orthorhombic germanium(II) sulfide, hydrogen interstitial ($\mathrm{H_{i}}$) | r²SCAN+rVV10 with HSE06 band edges (remark: further charges may be stable) | (+/-) charge transition level above the VBM 1.02 eV | (+/-) charge transition level below the CBM 0.67 eV
hexagonal AgBiCa (P6$_{3}$mc, hexagonal), lithium-for-calcium substitution ($\mathrm{Li_{Ca}}$) | DFT-HSE06 | (0/-) charge transition level above the VBM 0.00 eV | (0/-) charge transition level below the CBM 0.13 eV
tetragonal OTeZr (P4/nmm, tetragonal), tellurium self-interstitial ($\mathrm{Te_{i}}$) | DD-RSH-CAM | (2+/+) charge transition level above the VBM 1.13 eV | (2+/+) charge transition level below the CBM 0.17 eV | (+/0) charge transition level above the VBM 1.26 eV | (+/0) charge transition level below the CBM 0.04 eV
Ti3Sn7O20 (Cmmm), interstitial Sn | DD-RSH-CAM | (4+/3+) charge transition level above the VBM 3.30 eV | (4+/3+) charge transition level below the CBM 1.80 eV | (3+/2+) charge transition level above the VBM 3.91 eV | (3+/2+) charge transition level below the CBM 1.18 eV
monoclinic Ag$_{2}$Ga$_{2}$S$_{3}$Te (C2, monoclinic), sulfur vacancy ($\mathrm{V_{S}}$), 4c site (0.25, 0.71, 0.7) | DD-RSH-CAM (remark: further charges may be stable) | (2+/0) charge transition level above the VBM 1.00 eV | (2+/0) charge transition level below the CBM 1.33 eV | (0/-) charge transition level above the VBM 1.85 eV | (0/-) charge transition level below the CBM 0.47 eV | (-/2-) charge transition level above the VBM 2.24 eV | (-/2-) charge transition level below the CBM 0.08 eV
Ba2GaGeN (P21/m), Ge on Ga's site | DFT-HSE06 | (+/0) charge transition level above the VBM 0.38 eV | (+/0) charge transition level below the CBM 0.00 eV
amorphous La2Si2O7, interstitial N, mean over sites | DFT-HSE06 (remark: this method failed its lab check; a learned potential made the glass) | (2-/3-) charge transition level above the VBM 2.74 eV | (2-/3-) charge transition level below the CBM 3.09 eV | (+/-) charge transition level above the VBM 2.86 eV | (+/-) charge transition level below the CBM 2.97 eV | (0/2-) charge transition level above the VBM 3.43 eV | (0/2-) charge transition level below the CBM 2.40 eV
tetragonal K$_{4}$Nb$_{8}$O$_{34}$P$_{4}$Si (P$\bar{4}$m2, tetragonal), barium-for-potassium substitution ($\mathrm{Ba_{K}}$), site 1a: 0 0 0 | DFT-HSE06 (remark: By its imaginary polar vibration the perfect crystal would distort at 0 K, and these numbers are for the undistorted form) | (+/0) charge transition level above the VBM 3.48 eV | (+/0) charge transition level below the CBM 0.00 eV
α-trisilicon tetranitride, arsenic-for-nitrogen substitution ($\mathrm{As_{N}}$), 6c site (0.0, 0.69, 0.04) | r²SCAN with HSE06 band edges (remark: further charges may be stable) | (0/2-) charge transition level above the VBM 5.26 eV | (0/2-) charge transition level below the CBM 0.87 eV | (2-/3-) charge transition level above the VBM 5.73 eV | (2-/3-) charge transition level below the CBM 0.41 eV | (3-/4-) charge transition level above the VBM 5.81 eV | (3-/4-) charge transition level below the CBM 0.33 eV
monoclinic lithium orthoantimonate (P2/c, monoclinic), carbon-for-oxygen substitution ($\mathrm{C_{O}}$), Wyckoff site 4g, x = 0.28, y = 0.4, z = 0.51 | r²SCAN with HSE06 band edges (remark: further charges may be stable) | (4+/2+) charge transition level above the VBM 2.23 eV | (4+/2+) charge transition level below the CBM 2.91 eV
barium tetragermanate-type BaO$_{9}$Si$_{4}$ (P321, trigonal), oxygen vacancy ($\mathrm{V_{O}}$), Wyckoff site 6g, x = 0.11, y = 0.79, z = 0.33 | r²SCAN with HSE06 band edges | (2+/0) charge transition level above the VBM 3.50 eV | (2+/0) charge transition level below the CBM 2.95 eV | (0/-) charge transition level above the VBM 5.98 eV | (0/-) charge transition level below the CBM 0.48 eV | (-/2-) charge transition level above the VBM 6.36 eV | (-/2-) charge transition level below the CBM 0.09 eV
ferroelectric orthorhombic hafnium dioxide, tantalum–magnesium defect pair ($\mathrm{Ta_{Hf}}$–$\mathrm{Mg_{Hf}}$) | DFT-r2SCAN (remark: some electrons of Mg_Hf–Ta_Hf(-5) may be the host's own; Mg_Hf–Ta_Hf(-5) may not be converged) | (2-/5-) charge transition level above the VBM 4.70 eV
MgGaF5 (C2221), S on F's site, site 4a at 0.66 0 0 | DFT-HSE06 (remark: further charges may be stable) | (3+/+) charge transition level above the VBM 2.34 eV | (3+/+) charge transition level below the CBM 6.00 eV | (+/0) charge transition level above the VBM 3.76 eV | (+/0) charge transition level below the CBM 4.58 eV | (0/-) charge transition level above the VBM 5.26 eV | (0/-) charge transition level below the CBM 3.08 eV
hexagonal actinium trichloride (P6$_{3}$/m, hexagonal), magnesium-for-actinium substitution ($\mathrm{Mg_{Ac}}$) | DFT-HSE06 | (+/-) charge transition level above the VBM 1.32 eV | (+/-) charge transition level below the CBM 5.06 eV
orthorhombic AgBaSe$_{3}$Y (Cmcm, orthorhombic), barium-on-silver antisite defect ($\mathrm{Ba_{Ag}}$) | DFT-HSE06 | (+/0) charge transition level above the VBM 2.03 eV | (+/0) charge transition level below the CBM 0.04 eV
rhombohedral O$_{2}$RbSm (R$\bar{3}$m, rhombohedral), rubidium-on-samarium antisite defect ($\mathrm{Rb_{Sm}}$) | r²SCAN with HSE06 band edges (remark: further charges may be stable; 4f levels left out) | (-/2-) charge transition level above the VBM 1.55 eV | (-/2-) charge transition level below the CBM 3.38 eV
AgCuS (Pnma), Cl on S's site | DD-RSH-CAM | (+/-) charge transition level above the VBM 1.00 eV | (+/-) charge transition level below the CBM 0.35 eV
tetragonal Al$_{2}$CS (I$\bar{4}$2d, tetragonal), silicon-for-aluminum substitution ($\mathrm{Si_{Al}}$) | DFT-HSE06 | (+/0) charge transition level above the VBM 2.48 eV | (+/0) charge transition level below the CBM 0.05 eV
tetragonal Bi$_{2}$INdO$_{4}$ (P4/mmm, tetragonal), fluorine-for-oxygen substitution ($\mathrm{F_{O}}$) | r²SCAN with HSE06 band edges (remark: further charges may be stable; 4f levels left out) | (+/0) charge transition level above the VBM 2.04 eV | (+/0) charge transition level below the CBM 0.00 eV
tetragonal AlInP$_{2}$ (I$\bar{4}$2d, tetragonal), hydrogen interstitial ($\mathrm{H_{i}}$) | r²SCAN with HSE06 band edges | (+/-) charge transition level above the VBM 1.40 eV | (+/-) charge transition level below the CBM 0.95 eV
monoclinic AsCsO$_{4}$Pb (P2$_{1}$/m, monoclinic), molybdenum-for-arsenic substitution ($\mathrm{Mo_{As}}$) | DFT-HSE06 (remark: further charges may be stable) | (+/0) charge transition level above the VBM 3.60 eV | (+/0) charge transition level below the CBM 1.13 eV | (0/-) charge transition level above the VBM 3.96 eV | (0/-) charge transition level below the CBM 0.77 eV | (-/2-) charge transition level above the VBM 4.39 eV | (-/2-) charge transition level below the CBM 0.34 eV
CuAu-ordered copper aluminum sulfide, aluminum self-interstitial ($\mathrm{Al_{i}}$) | DFT-HSE06 (remark: further charges may be stable) | (+/-) charge transition level above the VBM 2.23 eV | (+/-) charge transition level below the CBM 0.53 eV
orthorhombic AsInS$_{3}$ (Pnma, orthorhombic), indium vacancy ($\mathrm{V_{In}}$) | r²SCAN+rVV10 with HSE06 band edges (remark: further charges may be stable) | (3+/+) charge transition level above the VBM 0.82 eV | (3+/+) charge transition level below the CBM 0.84 eV | (+/-) charge transition level above the VBM 0.86 eV | (+/-) charge transition level below the CBM 0.80 eV
InGaZnO$_{4}$ glass, cobalt-for-gallium substitution ($\mathrm{Co_{Ga}}$), avg. over sites | DFT-r2SCAN (remark: the same calculation in HSE06 failed its lab check; a learned potential made the glass) | (+/0) charge transition level above the VBM 0.45 eV | (0/-) charge transition level above the VBM 1.77 eV